Calculated properties

[r2SCAN] GaCoNdH (space group P4/nmm, no. 129): bulk modulus B = 80 GPa